Computed values

Crystal, Symmetry, Method, DFT-RPBE adsorption energy E_ad of molecularly adsorbed N2 [eV]
Sc5PSe4(001), "I4/m, #87", RPBE, -0.19
YNiRh2B(100), "P4/mmm, #123", RPBE, -0.61